- trigonal Mn2Ga2Si(0001) surface (P-3m1), t_film = 10.0 Å: HSEsol theoretical E_gap 0.00 eV
- hexagonal Na6MgO4 (P63mc): HSE06 theoretical E_gap 3.75 eV